DFT results

Ba1 Lu2 O6 Sr2 [I4/mmm], on the lattice of BaSr2Sc2O6 | r2SCAN+D3(BJ)-ATM | calculated min. direct gap: 2.966 eV
ordered Hg0.75Zn0.25S [P-43m], K_i center | a hydrogen-like model (on r2SCAN+rVV10's band mass) (remark: a hydrogen-like estimate) | donor ionization energy ΔED from the conduction band edge: 0.00 eV | ionisation energy of the defect's deepest level with respect to the closer band edge: 0.00 eV
Hf2 Te6 Ti1 [C2/m], 2D slab, 2 layers | DFT-r2SCAN | workfunction: 4.90 eV
Au3 In8 Sr3 [Immm] | DFT-r2SCAN | absorption cross section per unit volume of a small sphere in water from 400 to 700 nm: 13 μm²/μm³ | absorption cross section per unit volume of a small sphere in water from 700 to 1350 nm: 4.2 μm²/μm³
CaSnTeO6 [P312] | HISS | calculated min. direct gap: 5.944 eV
In2 Mo1 O10 Te2 [P2_1/c], H_i center | r2SCAN+rVV10 with HSE06 band edges | no. of unpaired e⁻ (charge +1): 0.00 | no. of unpaired e⁻ (charge 0): 1 | no. of unpaired e⁻ (charge -1): 0.00
Cd6 S2 Se1 Te3 [P3m1] | PET-OMat-S (machine-learned potential) | B0: 40 GPa
O6 Pt1 Sr2 Te1 [C2/m], hole carriers | HSE06 with spin–orbit coupling | Seebeck coefficient (1e+18 cm⁻³ doping, 600 K): 761 uV/K | Seebeck coefficient (1e+19 cm⁻³ doping, 600 K): 562 uV/K | Seebeck coefficient (1e+20 cm⁻³ doping, 600 K): 364 uV/K | Seebeck coefficient (1e+21 cm⁻³ doping, 600 K): 168 uV/K